alpha-HfMo$_{2}$O$_{8}$ | r2SCAN+rVV10 | unit cell volume 1001 Å³ | number of formula units Z 6
AgRhS$_{2}$ (P2$_{1}$/m) | r2SCAN+D4 | unit cell volume (Z = 2) 152.6 Å³
In$_{2}$NSb (P3m1) | r²SCAN | unit cell volume (Z = 3) 274.1 Å³
SrZrO3 (Amm2) | PBE | unit cell volume (Z = 2) 145.1 Å³
AlGe$_{2}$Nd (P$\bar{3}$m1) | PBEsol | unit cell volume (Z = 2) 171.6 Å³
Al$_{3}$Ga$_{2}$N$_{8}$Y$_{3}$ (Pm) | MACE-MPA-0 (machine-learned potential) | unit cell volume 216.2 Å³ | number of formula units Z 1 | volume per atom 13.51 Å³
RhAs2 (P21/c) | PBEsol | unit cell volume 205.7 Å³ | number of atoms in the cell 12 | volume per atom 17.14 Å³
Ba4Ru4AsP3F4 (I4mm) | PET-MAD-S 1.6 (machine-learned potential) | unit cell volume (Z = 2) 634.8 Å³
Ca$_{4}$Se$_{5}$Zn (I$\bar{4}$m2) | PBEsol+U | unit cell volume 631.4 Å³ | number of atoms in the cell 20
Cu$_{2}$Mg$_{3}$Pt$_{3}$ (Immm) | PBEsol | unit cell volume 232.4 Å³ | number of atoms in the cell 16
InMg$_{3}$N (Pm$\bar{3}$m) | PET-OMAD-S (machine-learned potential) | unit cell volume 83.12 Å³ | number of atoms in the cell 5
NaYS4 (P4/nbm) | r2SCAN+rVV10 | unit cell volume (Z = 2) 243.5 Å³
PbSc$_{2}$ (P6$_{3}$/mmc) | MACE-MPA-0 (machine-learned potential) | unit cell volume (6 atoms) 144.4 Å³ | volume per atom 24.06 Å³
TlSe-type InSe$_{2}$Tl | r²SCAN | unit cell volume 461.6 Å³ | number of formula units Z 4 | volume per atom 28.85 Å³
AlB$_{2}$GaSb$_{4}$ (Pmm2) | LDA | unit cell volume 187.2 Å³ | number of atoms in the cell 8
AlV$_{2}$ (I4/mcm) | AM05 (remark: doubtful) | unit cell volume (Z = 4) 170.2 Å³